First-principles data

According to r2SCAN, RbAg2PO4 (I-42m) has a main component V_zz of the EFG tensor at Rb of -2.24 ×10²¹ V/m², a Rb quadrupolar asymmetry parameter η_Q of 0.00, a Rb quadrupolar coupling constant C_Q (absolute value) of 7.23 MHz, a Rb NQR frequency ν_NQR (highest line) of 3.62 MHz, a main component V_zz of the EFG tensor at Ag of 9.56 ×10²¹ V/m² and an Ag quadrupolar asymmetry parameter η_Q of 0.00. At the r2SCAN level, SrSeO4 (strontium selenate) (I41/amd) shows a main component V_zz of the EFG tensor at Sr of -3.34 ×10²¹ V/m², a Sr quadrupolar asymmetry parameter η_Q of 0.00, a Sr quadrupolar coupling constant C_Q (absolute value) of 24.6 MHz, a Sr NQR frequency ν_NQR (highest line) of 4.10 MHz, a main component V_zz of the EFG tensor at Se of -0.78 ×10²¹ V/m² and a Se quadrupolar asymmetry parameter η_Q of 0.00. At the r2SCAN level, ScNi2In (P63/mmc) shows a main component V_zz of the EFG tensor at Sc of -1.63 ×10²¹ V/m², a Sc quadrupolar asymmetry parameter η_Q of 0.00, a Sc quadrupolar coupling constant C_Q (absolute value) of 8.67 MHz, a Sc NQR frequency ν_NQR (highest line) of 1.86 MHz, a main component V_zz of the EFG tensor at Ni of -2.93 ×10²¹ V/m² and a Ni quadrupolar asymmetry parameter η_Q of 0.00. According to r²SCAN+rVV10, Mg7SBr12 (R-3) has a main component V_zz of the EFG tensor at S of -0.51 ×10²¹ V/m², a S quadrupolar asymmetry parameter η_Q of 0.00, a S quadrupolar coupling constant C_Q (absolute value) of 0.858 MHz and a S NQR frequency ν_NQR (highest line) of 0.429 MHz. According to r2SCAN, AgGeIrO6 (C2/c) has a main component V_zz of the EFG tensor at Ag of -9.84 ×10²¹ V/m², an Ag quadrupolar asymmetry parameter η_Q of 0.47, a main component V_zz of the EFG tensor at Ge of -4.07 ×10²¹ V/m², a Ge quadrupolar asymmetry parameter η_Q of 0.43, a Ge quadrupolar coupling constant C_Q (absolute value) of 19.3 MHz and a Ge NQR frequency ν_NQR (highest line) of 3.17 MHz. At the r2SCAN level, Ca2Ag3Zn4Al (P-4m2) shows a main component V_zz of the EFG tensor at Ca of 1.44 ×10²¹ V/m², a Ca quadrupolar asymmetry parameter η_Q of 0.04, a Ca quadrupolar coupling constant C_Q (absolute value) of 1.42 MHz, a Ca NQR frequency ν_NQR (highest line) of 0.305 MHz, a main component V_zz of the EFG tensor at Al of -1.09 ×10²¹ V/m² and an Al quadrupolar asymmetry parameter η_Q of 0.00. According to r²SCAN+U+rVV10, NaBiMnCl6 (P-31c) has a main component V_zz of the EFG tensor at Cl of -8.80 ×10²¹ V/m², a Cl quadrupolar asymmetry parameter η_Q of 0.65, a Cl quadrupolar coupling constant C_Q (absolute value) of 17.4 MHz and a Cl NQR frequency ν_NQR (highest line) of 9.28 MHz. At the r²SCAN+rVV10 level, Bi2Po2Se (R-3m) shows a main component V_zz of the EFG tensor at Bi of 1.13 ×10²¹ V/m², a Bi quadrupolar asymmetry parameter η_Q of 0.00, a Bi quadrupolar coupling constant C_Q (absolute value) of 11.5 MHz, a Bi NQR frequency ν_NQR (highest line) of 1.91 MHz, a main component V_zz of the EFG tensor at Po of 6.84 ×10²¹ V/m² and a Po quadrupolar asymmetry parameter η_Q of 0.00. At the r²SCAN+rVV10 level, K2Ta3Cl9 (C2/m) shows a main component V_zz of the EFG tensor at K of 1.33 ×10²¹ V/m², a K quadrupolar asymmetry parameter η_Q of 0.99, a K quadrupolar coupling constant C_Q (absolute value) of 1.94 MHz and a K NQR frequency ν_NQR (highest line) of 1.11 MHz. At the r²SCAN+rVV10 level, Sr5As3F (I4/mcm) shows a main component V_zz of the EFG tensor at F of 0.175 ×10²¹ V/m² and a F quadrupolar asymmetry parameter η_Q of 0.00. At the r2SCAN level, Ca2Ag2Si (Immm) shows a main component V_zz of the EFG tensor at Si of 1.19 ×10²¹ V/m² and a Si quadrupolar asymmetry parameter η_Q of 0.94. At the r2SCAN level, HfMoCo4 (F-43m) shows a main component V_zz of the EFG tensor at Hf of 0.00 ×10²¹ V/m², a main component V_zz of the EFG tensor at Mo of 0.00 ×10²¹ V/m², a main component V_zz of the EFG tensor at Co of -3.85 ×10²¹ V/m², a Co quadrupolar asymmetry parameter η_Q of 0.00, a Co quadrupolar coupling constant C_Q (absolute value) of 39.1 MHz and a Co NQR frequency ν_NQR (highest line) of 8.39 MHz. According to r2SCAN, Zr2PdAu3Al2 (P3m1) has a main component V_zz of the EFG tensor at Pd of 2.92 ×10²¹ V/m², a Pd quadrupolar asymmetry parameter η_Q of 0.00, a Pd quadrupolar coupling constant C_Q (absolute value) of 46.6 MHz and a Pd NQR frequency ν_NQR (highest line) of 14.0 MHz. According to r²SCAN+U, Tl2CrSnF6 (Pmmn) has a main component V_zz of the EFG tensor at Sn of -15.5 ×10²¹ V/m² and a Sn quadrupolar asymmetry parameter η_Q of 0.87. According to r²SCAN+rVV10, KTlSnSe2 (C2/m) has a main component V_zz of the EFG tensor at K of 2.14 ×10²¹ V/m², a K quadrupolar asymmetry parameter η_Q of 0.48, a K quadrupolar coupling constant C_Q (absolute value) of 3.12 MHz, a K NQR frequency ν_NQR (highest line) of 1.62 MHz, a main component V_zz of the EFG tensor at Tl of -14.8 ×10²¹ V/m² and a Tl quadrupolar asymmetry parameter η_Q of 0.87. At the r2SCAN level, FePd2Pt (P4/mmm) shows a main component V_zz of the EFG tensor at Fe of 2.13 ×10²¹ V/m², a Fe quadrupolar asymmetry parameter η_Q of 0.00, a main component V_zz of the EFG tensor at Pd of -2.82 ×10²¹ V/m², a Pd quadrupolar coupling constant C_Q (absolute value) of 45.0 MHz and a Pd NQR frequency ν_NQR (highest line) of 13.3 MHz.